DFT results

LDA gives Co4Al3Ge in P4/mmm (-1% biaxial strain in the (001) plane) an electronic DOS in a window of about ±0.2 eV centered on the Fermi energy of 0.634 states/eV per atom, a spin polarisation of the electronic states near the Fermi level of 8.32 % and a largest atomic spin magnetic moment of 0.404 μB.
HSE06 gives MnAuCoGe in F-43m, cubic (in the unit cell of MnRhCoGe) an electronic DOS in a window of about ±0.2 eV centered on the Fermi energy of 0.216 states/eV per atom, a spin polarisation of the electronic states near the Fermi level of -27.61 %, a polycrystalline shear modulus in the Voigt-Reuss-Hill approximation of 50.58 GPa, a Hill-averaged Young's modulus of 141.7 GPa, a single-crystal elastic constant C11 of 257.9 GPa and a single-crystal elastic constant C12 of 228.8 GPa.
PBEsol gives La3Cu2Li4 in C2/m an electronic DOS in a window of about ±0.2 eV centered on the Fermi energy of 0.821 states/eV per atom, a polycrystalline shear modulus in the Voigt-Reuss-Hill approximation of 8.97 GPa, a Hill-averaged Young's modulus of 23.95 GPa, a ν (Hill average) of 0.335, a v_L (polycrystal) of 2.857 km s⁻¹ and a polycrystalline transverse sound velocity of 1.423 km s⁻¹.
r2SCAN predicts that a (001) slab of RhCo4 in I4/mmm, tetragonal (8.7 Å slab) has an electronic DOS in a window of about ±0.2 eV centered on the Fermi energy of 0.698 states/eV per atom, a spin polarisation of the electronic states near the Fermi level of -55.71 % and a largest atomic spin magnetic moment of 2.066 μB.
r2SCAN predicts that full-Heusler VMn2Si (7.5 GPa) has an electronic DOS in a window of about ±0.2 eV centered on the Fermi energy of 0.737 states/eV per atom and an avg. Fermi velocity v_F of 2.713 10⁵ m/s.
r2SCAN+rVV10 gives HfTiMoAu in P4mm, tetragonal (remark: doubtful) an electronic DOS in a window of about ±0.2 eV centered on the Fermi energy of 0.725 states/eV per atom.
mBEEF predicts that ScHf3C2Se2 in P3m1, trigonal (in the unit cell of ScHf3C2S2) has an electronic DOS in a window of about ±0.2 eV centered on the Fermi energy of 0.297 states/eV per atom.
r2SCAN gives TaIr2 in Cmcm, orthorhombic an electronic DOS in a window of about ±0.2 eV centered on the Fermi energy of 0.630 states/eV per atom, an isotropically averaged Drude plasma energy of 4.036 eV and a direction-averaged ρλ of 13.50 10⁻¹⁶ Ω m².
PBEsol gives ordered Sb2S0.5Se2.5 in C2/m, monoclinic (-1.2% (001) biaxial strain) an electronic DOS in a window of about ±0.2 eV centered on the Fermi energy of 0.180 states/eV per atom, an elastic strain energy of 1.712 meV atom⁻¹ and a ⟨σ_∥⟩ (tension positive) of -0.856 GPa.
r2SCAN gives a sheet of Pt4SSe4Te3 in Pm (2 layers) an electronic DOS in a window of about ±0.2 eV centered on the Fermi energy of 0.231 states/eV per atom.
PBEsol predicts that a (110) slab of Sc3AuAl2 in P4/mmm, tetragonal (12.0 Å slab) has an electronic DOS in a window of about ±0.2 eV centered on the Fermi energy of 0.871 states/eV per atom.
rVV10 predicts that GeSc2Te4 in R3m, rhombohedral has an electronic DOS in a window of about ±0.2 eV centered on the Fermi energy of 0.219 states/eV per atom.
PBEsol gives a (010) slab of CrCo5 in Amm2, orthorhombic (6.1 Å slab) (remark: doubtful) an electronic DOS in a window of about ±0.2 eV centered on the Fermi energy of 1.375 states/eV per atom, a spin polarisation of the electronic states near the Fermi level of -28.04 % and a largest atomic spin magnetic moment of 1.908 μB.
LDA predicts that Co3Ni in I4/mmm (+2% uniaxial strain along [110]) has an electronic DOS in a window of about ±0.2 eV centered on the Fermi energy of 1.111 states/eV per atom, a spin polarisation of the electronic states near the Fermi level of -68.61 % and a largest atomic spin magnetic moment of 1.609 μB.
MS2 gives HfAgSi2 in P4/nmm, tetragonal (in the unit cell of HfCuSi2) an electronic DOS in a window of about ±0.2 eV centered on the Fermi energy of 0.349 states/eV per atom.
PBEsol predicts that the (11-20) surface of PtAuAg2 in P-6m2 (7.0 Å film) has an electronic DOS in a window of about ±0.2 eV centered on the Fermi energy of 0.404 states/eV per atom.
SCAN+rVV10 predicts that Zr2Al in P6_3/mmc, hexagonal (in the unit cell of Ti2Al) has an electronic DOS in a window of about ±0.2 eV centered on the Fermi energy of 0.715 states/eV per atom.
MS1 predicts that MoPt5 in P4/mmm, tetragonal has an electronic DOS in a window of about ±0.2 eV centered on the Fermi energy of 1.108 states/eV per atom.
HSE06 gives BaPbIrGe2 in I4mm an electronic DOS in a window of about ±0.2 eV centered on the Fermi energy of 0.289 states/eV per atom, a polycrystalline shear modulus in the Voigt-Reuss-Hill approximation of 42.16 GPa, a Hill-averaged Young's modulus of 108.4 GPa, a single-crystal elastic constant C11 of 159.7 GPa, a single-crystal elastic constant C12 of 44.39 GPa and a single-crystal elastic constant C13 of 51.53 GPa.
HSEsol gives a (100) film of CaSn4Se6 (~9 Å thick, indexed on the ordered crystal's axes, outermost Se replaced by Te) an electronic DOS in a window of about ±0.2 eV centered on the Fermi energy of 0.252 states/eV per atom.
r2SCAN-L gives Ti3NbC2N2 in Cmmm, orthorhombic an electronic DOS in a window of about ±0.2 eV centered on the Fermi energy of 0.380 states/eV per atom.
LDA gives YHfN2 in R-3m an electronic DOS in a window of about ±0.2 eV centered on the Fermi energy of 0.214 states/eV per atom and an avg. Fermi velocity v_F of 9.136 10⁵ m/s.
PBEsol predicts that MnFeZn4 in P4/mmm has an electronic DOS in a window of about ±0.2 eV centered on the Fermi energy of 0.479 states/eV per atom, a spin polarisation of the electronic states near the Fermi level of -17.05 %, a polycrystalline shear modulus in the Voigt-Reuss-Hill approximation of 48.78 GPa, a Hill-averaged Young's modulus of 129.1 GPa, a single-crystal elastic constant C11 of 225.1 GPa and a single-crystal elastic constant C12 of 46.20 GPa.
HSE06 predicts that Ti5Ru3 in P4/mmm, tetragonal has an electronic DOS in a window of about ±0.2 eV centered on the Fermi energy of 0.501 states/eV per atom, a polycrystalline shear modulus in the Voigt-Reuss-Hill approximation of 107.4 GPa, a Hill-averaged Young's modulus of 272.9 GPa, a single-crystal elastic constant C11 of 410.0 GPa, a single-crystal elastic constant C12 of 94.18 GPa and a single-crystal elastic constant C13 of 110.1 GPa.